Calculations on MgNb2O4 (space group Pnnm) (partner: Pd(001)) with r2SCAN+rVV10 yield an adhesion energy per unit area on Pd(001) calculated with r2SCAN+rVV10 of 1.59 J m⁻², a ratio of work of adhesion to work of cohesion for the interface with Pd(001) (DFT, r2SCAN+rVV10) of 0.38 and a γ_int with Pd(001) (r²SCAN+rVV10) of 2.21 J m⁻².